First-principles data

## Sr2HfVO6 in C2/m, no. 12
r2SCAN+U results
field gradient Vzz (Sr): -2.78 ×10²¹ V/m²
field gradient's asymmetry (Sr): 0.67
quadrupole coupling size (Sr): 20.5 MHz
highest NQR line (Sr): 3.29 MHz
field gradient Vzz (Hf): 8.64 ×10²¹ V/m²
field gradient's asymmetry (Hf): 0.24

## TiO(SeO4) in C2/c, no. 15
r2SCAN meta-GGA results
field gradient Vzz (Se): -4.33 ×10²¹ V/m²
field gradient's asymmetry (Se): 0.84

## YRhBC in P4/nmm
r2SCAN meta-GGA results
field gradient Vzz (Y): -1.34 ×10²¹ V/m²
field gradient's asymmetry (Y): 0.00
field gradient Vzz (Rh): 6.07 ×10²¹ V/m²
field gradient's asymmetry (Rh): 0.00
field gradient Vzz (B): -1.89 ×10²¹ V/m²
field gradient's asymmetry (B): 0.00

## Zr4AuN2 in Cmcm
r2SCAN meta-GGA results
field gradient Vzz (N): 0.29 ×10²¹ V/m²
field gradient's asymmetry (N): 0.49
quadrupole coupling size (N): 0.143 MHz
highest NQR line (N): 0.125 MHz

## LaI2Cl in Cmcm, no. 63
r2SCAN+rVV10 results
field gradient Vzz (La): -7.32 ×10²¹ V/m²
field gradient's asymmetry (La): 0.22
quadrupole coupling size (La): 36.5 MHz
highest NQR line (La): 7.78 MHz
field gradient Vzz (I): 7.60 ×10²¹ V/m²
field gradient's asymmetry (I): 0.94

## V2RuIr in Cmcm, no. 63
r2SCAN meta-GGA results
field gradient Vzz (V): -0.79 ×10²¹ V/m²
field gradient's asymmetry (V): 0.32
quadrupole coupling size (V): 0.993 MHz
highest NQR line (V): 0.211 MHz
field gradient's asymmetry (Ru): 0.90

## RhPt3Si4 in Pm, no. 6
r2SCAN meta-GGA results
field gradient Vzz (Rh): -2.25 ×10²¹ V/m²

## VPd2 in Immm, no. 71
r2SCAN meta-GGA results
field gradient Vzz (V): 2.61 ×10²¹ V/m²
field gradient's asymmetry (V): 0.68
quadrupole coupling size (V): 3.29 MHz
highest NQR line (V): 0.670 MHz

## RhPt3Al4 in R3, no. 146
r2SCAN meta-GGA results
field gradient Vzz (Rh): 3.13 ×10²¹ V/m²
field gradient's asymmetry (Rh): 0.00

## La2RhAuC in P4/mmm, no. 123
r2SCAN meta-GGA results
field gradient Vzz (C): -3.20 ×10²¹ V/m²
field gradient's asymmetry (C): 0.00

## Sc3Mg2In in P-3m1, no. 164
r2SCAN meta-GGA results
field gradient Vzz (Mg): 0.08 ×10²¹ V/m²
field gradient's asymmetry (Mg): 0.51
quadrupole coupling size (Mg): 0.401 MHz
highest NQR line (Mg): 0.115 MHz
field gradient Vzz (In): -0.55 ×10²¹ V/m²
field gradient's asymmetry (In): 0.08

## BaZnIn4 in Cmcm, no. 63
r2SCAN meta-GGA results
field gradient Vzz (Ba): -2.50 ×10²¹ V/m²
field gradient's asymmetry (Ba): 0.37
quadrupole coupling size (Ba): 14.3 MHz
highest NQR line (Ba): 7.30 MHz
field gradient Vzz (Zn): 0.18 ×10²¹ V/m²
field gradient's asymmetry (Zn): 0.23

## Ba2SrIr in Immm, no. 71
r2SCAN+rVV10 results
field gradient Vzz (Ba): -3.15 ×10²¹ V/m²
field gradient's asymmetry (Ba): 0.42
quadrupole coupling size (Ba): 18.0 MHz
highest NQR line (Ba): 9.26 MHz
field gradient Vzz (Sr): -9.26 ×10²¹ V/m²
field gradient's asymmetry (Sr): 0.01

## Y2Ir12P7 in P-3, no. 147
r2SCAN meta-GGA results
field gradient Vzz (Y): -0.84 ×10²¹ V/m²
field gradient's asymmetry (Y): 0.00

## C20H26O16Zn2 in P-1
r2SCAN+rVV10 results
field gradient Vzz (Zn): -5.54 ×10²¹ V/m²
field gradient's asymmetry (Zn): 0.20
quadrupole coupling size (Zn): 16.4 MHz
highest NQR line (Zn): 4.87 MHz

## LiAg2NpS4 in P2/m, no. 10
r2SCAN meta-GGA results
field gradient Vzz (Li): 0.03 ×10²¹ V/m²